Calculations on AgGa4P3Se2 (C2/c) with PET-MAD, harmonic, on a structure that the potential relaxed and DFT didn't yield an ω<sub>upper</sub>/ω<sub>lower</sub> of the lowest phonon gap (MLIP, 1 if none) of 1.29, a vibrational zero-point energy calculated with a machine learning force field of 36.5 meV atom⁻¹ and a vibrational entropy at 298 K from a machine-learning potential of 333 J/(mol K).
Calculations on rock-salt ScSe (Fm-3m) (at: L) with a learned potential, harmonic, on a structure that the potential relaxed and DFT didn't yield an ω<sub>upper</sub>/ω<sub>lower</sub> of the lowest phonon gap (MLIP, 1 if none) of 1, a vibrational zero-point energy calculated with a machine learning force field of 30.7 meV atom⁻¹, a vibrational entropy at 298 K from a machine-learning potential of 67.6 J/(mol K) and a lowest phonon at L (negative if imaginary) by a learned potential of 99 cm⁻¹.
With PET-MAD, harmonic, on a structure that the potential relaxed and DFT didn't, we obtain for AlO<sub>5</sub>ScTi (P2<sub>1</sub>/c, No. 14) an ω<sub>upper</sub>/ω<sub>lower</sub> of the lowest phonon gap (MLIP, 1 if none) of 1, a vibrational zero-point energy calculated with a machine learning force field of 76.4 meV atom⁻¹ and a vibrational entropy at 298 K from a machine-learning potential of 120.8 J/(mol K).
Calculations on GeIn<sub>4</sub>Se<sub>8</sub>Tl<sub>2</sub> (P4, No. 75) with a learned potential, harmonic, on a structure that the potential relaxed and DFT didn't yield an ω<sub>upper</sub>/ω<sub>lower</sub> of the lowest phonon gap (MLIP, 1 if none) of 1.17, a vibrational zero-point energy calculated with a machine learning force field of 21.6 meV atom⁻¹ and a vibrational entropy at 298 K from a machine-learning potential of 672 J/(mol K).
Calculations on CaFeIn<sub>3</sub>O<sub>4</sub> (R-3m, No. 166) with PET-OMat, harmonic, on a structure that the potential relaxed and DFT didn't yield an ω<sub>upper</sub>/ω<sub>lower</sub> of the lowest phonon gap (MLIP, 1 if none) of 1.03, a vibrational zero-point energy calculated with a machine learning force field of 44.8 meV atom⁻¹ and a vibrational entropy at 298 K from a machine-learning potential of 253.8 J/(mol K).
Calculations on BaLaSn (I4/mmm, No. 139) with a learned potential, harmonic, on a structure that the potential relaxed and DFT didn't yield an ω<sub>upper</sub>/ω<sub>lower</sub> of the lowest phonon gap (MLIP, 1 if none) of 1, a vibrational zero-point energy calculated with a machine learning force field of 14.2 meV atom⁻¹ and a vibrational entropy at 298 K from a machine-learning potential of 154.8 J/(mol K).
With PET-OMat, harmonic, on a structure that the potential relaxed and DFT didn't, we obtain for GeHf<sub>2</sub>NiTe<sub>5</sub> (R-3m, No. 166) an ω<sub>upper</sub>/ω<sub>lower</sub> of the lowest phonon gap (MLIP, 1 if none) of 1.11, a vibrational zero-point energy calculated with a machine learning force field of 20.7 meV atom⁻¹ and a vibrational entropy at 298 K from a machine-learning potential of 394.2 J/(mol K).
With a learned potential, harmonic, on a structure that the potential relaxed and DFT didn't, we obtain for Mn17Fe12 (I-43m) an ω<sub>upper</sub>/ω<sub>lower</sub> of the lowest phonon gap (MLIP, 1 if none) of 1.02, a vibrational zero-point energy calculated with a machine learning force field of 37.4 meV atom⁻¹ and a vibrational entropy at 298 K from a machine-learning potential of 809 J/(mol K).
With PET-MAD, harmonic, on a structure that the potential relaxed and DFT didn't, we obtain for BaLaNbO<sub>5</sub> (P-1, No. 2) an ω<sub>upper</sub>/ω<sub>lower</sub> of the lowest phonon gap (MLIP, 1 if none) of 1, a vibrational zero-point energy calculated with a machine learning force field of 53.9 meV atom⁻¹ and a vibrational entropy at 298 K from a machine-learning potential of 203.2 J/(mol K).
Calculations on CrIrSi<sub>2</sub> (P2<sub>1</sub>/c, No. 14) with PET-OMat, harmonic, on a structure that the potential relaxed and DFT didn't yield an ω<sub>upper</sub>/ω<sub>lower</sub> of the lowest phonon gap (MLIP, 1 if none) of 1, a vibrational zero-point energy calculated with a machine learning force field of 46.6 meV atom⁻¹ and a vibrational entropy at 298 K from a machine-learning potential of 98.4 J/(mol K).
Calculations on BaC<sub>2</sub>O<sub>6</sub>Rb<sub>2</sub> (R-3m, No. 166) with a learned potential, harmonic, on a structure that the potential relaxed and DFT didn't yield an ω<sub>upper</sub>/ω<sub>lower</sub> of the lowest phonon gap (MLIP, 1 if none) of 2.55, a vibrational zero-point energy calculated with a machine learning force field of 85.7 meV atom⁻¹ and a vibrational entropy at 298 K from a machine-learning potential of 286 J/(mol K).
Calculations on CTi<sub>4</sub> (R-3m, No. 166) with PET-MAD, harmonic, on a structure that the potential relaxed and DFT didn't yield an ω<sub>upper</sub>/ω<sub>lower</sub> of the lowest phonon gap (MLIP, 1 if none) of 1.14, a vibrational zero-point energy calculated with a machine learning force field of 55.6 meV atom⁻¹ and a vibrational entropy at 298 K from a machine-learning potential of 112.5 J/(mol K).